DFT results

Ba3Au4Sn4 (Immm) / Eliashberg theory (on r2SCAN's linear response, with PBEsol's spin-orbit correction) / γ (r2SCAN, with SOC correction if any): 26.71 mJ/(mol K²) / superconducting transition temperature from anisotropic Eliashberg theory in r2SCAN, including any correction for spin-orbit coupling: 2.2 K / electron-phonon coupling constant λ: 0.71 / superconducting critical temperature T_c from the isotropic Eliashberg equations: 1.8 K / relative width of the superconducting gap distribution on the Fermi surface in r2SCAN, with any spin-orbit coupling correction: 56 % / defect-free London length λ_L calculated with r2SCAN, including the spin-orbit correction if any: 80 nm
Ru₅Si₃ (Pbam), spin-orbit: if heavy / r2SCAN with the coupling to phonons / γ (r2SCAN, with SOC correction if any): 22.82 mJ/(mol K²)
LiAg₂Ge (Fm-3m), spin-orbit: if heavy / r2SCAN with the coupling to phonons / γ (r2SCAN, with SOC correction if any): 3.44 mJ/(mol K²)
La₂Y (Cmcm), spin-orbit: if heavy / r2SCAN with the coupling to phonons (remark: relaxed again to a volume 8% larger than its try's) / γ (r2SCAN, with SOC correction if any): 20.22 mJ/(mol K²)
TiNb₂ (P-3m1), spin-orbit: if heavy / r2SCAN with the coupling to phonons / γ (r2SCAN, with SOC correction if any): 24.92 mJ/(mol K²)